Simulation summary

According to r2SCAN0, gamma-TiAl (P4/mmm) has a volume of the unit cell (2 atoms) of 32.60 Å³.
At the EAM (force field) level, PtWTaTi (F-43m) shows a volume of the unit cell (16 atoms) of 274.1 Å³.
At the MACE-MPA-0 (machine-learned potential) level, Bi3NiCo2La9 (P-3m1) shows a volume of the unit cell of 451.7 Å³ and a number of atoms in the cell of 15.
According to PBEsol, Mg3Cd3S4Se2 (P3m1) has a volume of the unit cell of 297.4 Å³ and a number of atoms in the cell of 12.
At the PBE+U level, WMnO3F2 (Cmcm) shows a volume of the unit cell of 393.4 Å³, a number of atoms in the cell of 28 and a volume per atom of 14.05 Å³.
According to PET-OMat-S (machine-learned potential), Fe2In2CSe (P4mm) has a volume of the unit cell of 110.7 Å³ and a number of atoms in the cell of 6.
According to PET-OMat-S (machine-learned potential), Ga2ReMnSi2 (Imma) has a volume of the unit cell of 319.8 Å³ and a number of formula units Z of 4.
According to r2SCAN+rVV10, Sn2Sr (R-3m) has a volume of the unit cell (hexagonal axes, Z = 6) of 598.5 Å³ and a volume per atom of 33.25 Å³.
According to PBE, LiSbO2 (Pmma) has a volume of the unit cell (8 atoms) of 113.6 Å³ and a volume per atom of 14.19 Å³.
According to PBEsol, SrScHf2N4 (R-3m) has a volume of the unit cell (hexagonal axes, Z = 3) of 300.7 Å³.
At the r²SCAN level, Zn3CoHf (P2_1/m) shows a volume of the unit cell (Z = 2) of 147.5 Å³ and a volume per atom of 14.75 Å³.
At the r²SCAN level, Co3PtRu2Ta2 (C2/m) shows a volume of the unit cell of 214.6 Å³ and a number of formula units Z of 2.
According to HSE06, In3Zr5 (Cmmm) has a volume of the unit cell of 355.6 Å³ and a number of formula units Z of 2.
According to PBE, Li2Mo5Ga (P4/mmm) has a volume of the unit cell of 120.1 Å³ and a number of atoms in the cell of 8.
According to r2SCAN+D4, hafnium monochloride (R-3m) has a volume of the unit cell (hexagonal axes) of 265.1 Å³, a number of atoms in the cell of 12 and a volume per atom of 22.09 Å³.
At the r2SCANh level, Zn16ZrGe15As8P24 (P1) shows a volume of the unit cell of 1322 Å³ and a number of atoms in the cell of 64.
At the PBE level, NiCoSi4 (P4/mmm) shows a volume of the unit cell of 78.01 Å³ and a number of atoms in the cell of 6.
According to PET-MAD-S 1.6 (machine-learned potential), zircon-type scandium vanadate (I4_1/amd) has a volume of the unit cell of 282.2 Å³, a number of formula units Z of 4 and a volume per atom of 11.76 Å³.
According to PBEsol, body-centered cubic ruthenium has a volume of the unit cell of 27.48 Å³ and a number of atoms in the cell of 2.
According to PBEsol, Ge2SnTe2S2 (Cm) has a volume of the unit cell of 349.1 Å³ and a number of formula units Z of 2.
According to PBEsol, CrMo4Ta3 (P4/mmm) has a volume of the unit cell (8 atoms) of 125.0 Å³.
At the r²SCAN level, MoB2O6 (P1) shows a volume of the unit cell of 218.3 Å³ and a number of formula units Z of 2.
At the PBEsol level, scandia (R-3) shows a volume of the unit cell (hexagonal axes) of 364.0 Å³ and a number of atoms in the cell of 30.
At the SevenNet-0+D3(BJ) (machine-learned potential) level, NbBa2LaO6 (Amm2) shows a volume of the unit cell of 355.5 Å³ and a number of formula units Z of 2.